DFT results

LiErGe (space group P-62m, hexagonal)
functional: r2SCAN
shear modulus: 54.7 GPa
Young's modulus: 129 GPa
Poisson ratio: 0.18
density: 6.93 g/cm³
hydrostatic bulk modulus: 65.8 GPa
universal anisotropy index: 0.23

Zr4RhPd3 (space group Pm)
functional: r2SCAN
shear modulus: 34.3 GPa
Young's modulus: 95.6 GPa
Poisson ratio: 0.39
density: 8.70 g/cm³
hydrostatic bulk modulus: 142 GPa
universal anisotropy index: 1.4

AgAsSe (space group Pnma)
functional: r2SCAN
shear modulus: 11 GPa
Young's modulus: 29.6 GPa

ordered YAs0.5P0.5 (space group R-3m, rhombohedral)
functional: r2SCAN
shear modulus: 60.5 GPa
Young's modulus: 147 GPa
Poisson ratio: 0.21
density: 4.95 g/cm³
hydrostatic bulk modulus: 85.6 GPa
universal anisotropy index: 0.38

NiPt3Ga (space group Cmcm, orthorhombic)
functional: r2SCAN
shear modulus: 73.8 GPa
Young's modulus: 200 GPa
Poisson ratio: 0.35
density: 16.8 g/cm³
hydrostatic bulk modulus: 227 GPa
universal anisotropy index: 0.51

BaAu4Sn12 (space group Im-3, cubic)
functional: r2SCAN
shear modulus: 27.2 GPa
Young's modulus: 71.9 GPa
Poisson ratio: 0.32
density: 8.64 g/cm³
hydrostatic bulk modulus: 67.0 GPa
universal anisotropy index: 0.16

ordered Ga0.75Al0.25Se (space group P63mc, hexagonal)
functional: r2SCAN+rVV10
shear modulus: 19.4 GPa
Young's modulus: 48.5 GPa
Poisson ratio: 0.25
density: 4.65 g/cm³
hydrostatic bulk modulus: 26.4 GPa
universal anisotropy index: 3.4

LiSr6La2V3O16 (space group Cm, monoclinic)
functional: r2SCAN+U
shear modulus: 72 GPa
Young's modulus: 181 GPa

Y2CuAuAl6 (space group P4mm, tetragonal)
functional: r2SCAN
shear modulus: 47.4 GPa
Young's modulus: 122 GPa
Poisson ratio: 0.29
density: 5.31 g/cm³
hydrostatic bulk modulus: 95.9 GPa
universal anisotropy index: 0.80

Ba2AgAu3Ga4 (space group P-4m2, tetragonal)
functional: r2SCAN
shear modulus: 18.1 GPa
Young's modulus: 49.7 GPa
Poisson ratio: 0.38
density: 9.08 g/cm³
hydrostatic bulk modulus: 66.6 GPa
universal anisotropy index: 1.7

LuRuSi3 (space group I4mm, tetragonal)
functional: r2SCAN
shear modulus: 49 GPa
Young's modulus: 130 GPa

Fe2Pd8Sb (space group C2/m, monoclinic)
functional: r2SCAN
shear modulus: 46.8 GPa
Young's modulus: 128 GPa
Poisson ratio: 0.37
density: 10.9 g/cm³
hydrostatic bulk modulus: 166 GPa
universal anisotropy index: 1.1